Calculated properties

Compound	Symmetry	Case	Method	Remark	Highest Γ-point phonon frequency [cm^-1]
ScZr4Ga	#65	-	DFT (r2SCAN)	without LO-TO splitting	223
tin(II) selenide	#186	-	rVV10	without LO-TO splitting	194
Sc2Bi2Sb2Te9	#8	-	MACE-MPA-0+D3(BJ) (machine-learned potential)	without LO-TO splitting	211
Si3CGe2	#119	-3.6% uniaxial strain along [110]	DFT (PBEsol)	without LO-TO splitting	581
magnesium diiodide	#166	-	r2SCAN+D3(BJ)	without LO-TO splitting	265
Cd5Se4Te	#160	-	PET-OMAD-S (machine-learned potential)	without LO-TO splitting	194
CdPtSn	#216	-	hybrid DFT (HSE06)	without LO-TO splitting	141
InAu2Bi	#59	-	DFT (r2SCAN)	without LO-TO splitting	166
MgMnCo2	P4/mmm	-1.5% biaxial strain in the (001) plane	DFT (r2SCAN)	without LO-TO splitting	299
CaAgCoF6	#9	-	r2SCAN+U	has imaginary modes; without LO-TO splitting	487
Tl3TaSe4	I-43m	-	r2SCAN+rVV10	without LO-TO splitting	275
ZnSc2GeO6	#146	-	DFT (r2SCAN)	without LO-TO splitting	671
SrAsPN4	#9	-	PET-MAD-S 1.6 (machine-learned potential)	without LO-TO splitting	1043
Ta7Pt	I4/mmm	-	hybrid DFT (HSE06)	without LO-TO splitting	194
Zr2VFe3	#166	-	DFT (r2SCAN)	doubtful; without LO-TO splitting	318
MnCu2Al	#225	on the lattice of MnNi2Al	DFT-LDA	without LO-TO splitting	337
PtAu5	#12	at 12 GPa	DFT (r2SCAN)	without LO-TO splitting	182
Ti4Fe	I4/m	at 3 GPa	hybrid DFT (HSE06)	without LO-TO splitting	316
tetragonal calcium titanium trioxide	-	-	rigid-ion Morse (force field)	without LO-TO splitting	899
Nb5O2	I4/mmm	-	r2SCAN+D3(BJ)	without LO-TO splitting	446
silicon monoarsenide	#107	on the lattice of GeAs	DFT (PBEsol)	without LO-TO splitting	314
Ru4CuAl3	R-3m	-	SevenNet-l3i5 (machine-learned potential)	without LO-TO splitting	296
Ga4P3Sb	Amm2	on the lattice of In4P3Sb	DFT (r2SCAN)	without LO-TO splitting	275
MgAl2Se4	#166	-	r2SCAN+D3(BJ)	without LO-TO splitting	483
AgInP2Se6	#163	-	r2SCAN+rVV10	without LO-TO splitting	457
InNbO3	#160	-	MACE-MPA-0 (machine-learned potential)	without LO-TO splitting	543
Nb2Mo2CN3	#10	-	DFT (PBEsol)	without LO-TO splitting	718
Ca5MgS6	#12	-	DFT (r2SCAN)	without LO-TO splitting	290
TiMo2Mn	F-43m	on the lattice of WMo2Mn	DFT (r2SCAN)	without LO-TO splitting	287
Au4SnSb	#123	-	PET-OMat-S (machine-learned potential)	without LO-TO splitting	138
SnCd2ZnSe4	#1	-	PET-OMAD-S+D3(BJ) (machine-learned potential)	without LO-TO splitting	237
WAl	#129	-	PET-OMAD-S (machine-learned potential)	without LO-TO splitting	362